First-principles data

With r²SCAN+rVV10, we obtain for the hexagonal Pm(0001)/fcc Pb(111) interface a work of separation of 1.87 J/m^2, a shortest interfacial contact distance of 3.17 Å and a contact potential difference V_CPD of -0.30 eV.